DFT-r2SCAN gives MnCr3Hf2 [R-3m] (+1.2% uniaxial strain along [11-20]) a lowest optical phonon at the zone centre (negative if imaginary) of 159.4 cm⁻¹.
WC predicts that InNbO4 [F-43m] (on the lattice of YNbO4) has a lowest optical phonon at the zone centre (negative if imaginary) of 115.7 cm⁻¹.
DFT-PBEsol predicts that InPd3 [Pm-3m] has a lowest optical phonon at the zone centre (negative if imaginary) of 125.2 cm⁻¹.
DFT-PBEsol predicts that CdPtMg2Sr [I4mm] has a lowest optical phonon at the zone centre (negative if imaginary) of 70.99 cm⁻¹, a resistivity from phonons at 300 K (in the basal plane) of 15.18 μΩ cm, a resistivity from phonons at 300 K (along c) of 13.35 μΩ cm, an electron-phonon coupling constant λ of 0.317 and an electrons' mean free path at 300 K of 10.61 nm.
PET-OMAD-S (machine-learned potential) gives ordered Sn0.5Ge2.5C [Cmm2] a lowest optical phonon at the zone centre (negative if imaginary) of 96.81 cm⁻¹.
WC predicts that CaGeN [P4/nmm] has a lowest optical phonon at the zone centre (negative if imaginary) of 117.4 cm⁻¹.
DFT-PBEsol gives GaInAg2Te4 [I-42m] a lowest optical phonon at the zone centre (negative if imaginary) of 33.25 cm⁻¹, a mean lattice thermal conductivity at 300 K of 2.372 W/(m K), a lattice thermal conductivity across the c axis at 300 K of 2.532 W/(m K), a lattice thermal conductivity along the c axis at 300 K of 2.051 W/(m K) and a mean lattice thermal conductivity at 300 K with a single isotope of each element of 2.387 W/(m K).
PET-MAD-S 1.6 (machine-learned potential) gives W3Ti [P4/mmm] a lowest optical phonon at the zone centre (negative if imaginary) of 140.5 cm⁻¹.
DFT-HSE06 gives PbNiRhCd [F-43m] a lowest optical phonon at the zone centre (negative if imaginary) of 87.11 cm⁻¹.
DFT-PBEsol gives ZnNiTe [F-43m] a lowest optical phonon at the zone centre (negative if imaginary) of 139.4 cm⁻¹, an electron-phonon coupling constant λ of 0.233 and an electrons' mean free path at 300 K of 10.20 nm.
DFT-r2SCAN gives CoPS [Pmn21] (-1% uniaxial strain along [100]) a lowest optical phonon at the zone centre (negative if imaginary) of 205.6 cm⁻¹.
SOGGA gives GaMg2AgO4 [I-42m] (+3.38% shear strain between [001] and [100]) a lowest optical phonon at the zone centre (negative if imaginary) of 82.08 cm⁻¹.
DFT-r2SCAN predicts that Sn2Ni2ScLa [P-3m1] (at 3 GPa) has a lowest optical phonon at the zone centre (negative if imaginary) of 95.41 cm⁻¹.
DFT-PBEsol predicts that TaS [P63/mmc] has a lowest optical phonon at the zone centre (negative if imaginary) of 106.5 cm⁻¹.
DFT-PBEsol predicts that PbSr4TeSe4 [I4/m] has a lowest optical phonon at the zone centre (negative if imaginary) of 45.66 cm⁻¹, a mean electronic relative permittivity of 7.585, a long-wavelength refractive index (mean over directions) of 2.754 and a birefringence (extraordinary less ordinary index) of 0.545.
DFT-PBEsol predicts that antifluorite Rb2Se has a lowest optical phonon at the zone centre (negative if imaginary) of 77.76 cm⁻¹, a mean lattice thermal conductivity at 300 K of 1.960 W/(m K) and a mean lattice thermal conductivity at 300 K with a single isotope of each element of 1.971 W/(m K).
PET-OMat-S (machine-learned potential) predicts that Zn3Cd5S7Te [Cm] has a lowest optical phonon at the zone centre (negative if imaginary) of 37.57 cm⁻¹.
MACE-MPA-0 (machine-learned potential) gives AgIrHf2 [P4/mmm] a lowest optical phonon at the zone centre (negative if imaginary) of -44.70 cm⁻¹.
DFT-r2SCAN gives PdZrBa2O6 [Fm-3m] a lowest optical phonon at the zone centre (negative if imaginary) of 120.5 cm⁻¹, a mean lattice thermal conductivity at 300 K of 9.027 W/(m K) and a mean lattice thermal conductivity at 300 K with a single isotope of each element of 9.139 W/(m K).
DFT-HSE06 gives NbSrNO2 [I4cm] (+1% uniaxial strain along [110], other dimensions held) a lowest optical phonon at the zone centre (negative if imaginary) of 37.94 cm⁻¹.
PET-MAD-S 1.6 (machine-learned potential) predicts that Cu2In4BiSbTe4 [C222] has a lowest optical phonon at the zone centre (negative if imaginary) of 35.77 cm⁻¹.
DFT-HSE06 gives PbLi2 [Cmcm] a lowest optical phonon at the zone centre (negative if imaginary) of 29.18 cm⁻¹.
PET-MAD-S 1.6 (machine-learned potential) gives GaCuMg4 [I422] (+3% biaxial strain in the (100) plane) a lowest optical phonon at the zone centre (negative if imaginary) of 103.4 cm⁻¹.
rigid-ion Morse (force field) predicts that Sn2Ca3O7 [Cmmm] has a lowest optical phonon at the zone centre (negative if imaginary) of -119.9 cm⁻¹.
optPBE-vdW gives ordered Mg0.5Zn0.5Se [R3m] a lowest optical phonon at the zone centre (negative if imaginary) of 52.60 cm⁻¹.
DFT-r2SCAN gives Hf2GaAl3 [R-3m] a lowest optical phonon at the zone centre (negative if imaginary) of 112.6 cm⁻¹.
DFT-r2SCAN gives Ni2FeMn3 [P4/mmm] (+3% biaxial strain in the (110) plane) a lowest optical phonon at the zone centre (negative if imaginary) of 133.7 cm⁻¹.
SevenNet-0 (machine-learned potential) gives CoAg2GeSe4 [Pmn21] (remark: not the ground state) a lowest optical phonon at the zone centre (negative if imaginary) of 32.87 cm⁻¹.
rVV10 predicts that AlSnSe3 [P-31m] (on the lattice of InSnSe3) has a lowest optical phonon at the zone centre (negative if imaginary) of 32.67 cm⁻¹.
DFT-PBEsol gives orthorhombic Ni3Ta a lowest optical phonon at the zone centre (negative if imaginary) of 111.0 cm⁻¹.
PET-OMAD-S (machine-learned potential) gives CsGeSbBr6 [P312] a lowest optical phonon at the zone centre (negative if imaginary) of 19.00 cm⁻¹.
PET-OMAD-S (machine-learned potential) predicts that Zn2PtSrSi [I4mm] has a lowest optical phonon at the zone centre (negative if imaginary) of 88.43 cm⁻¹.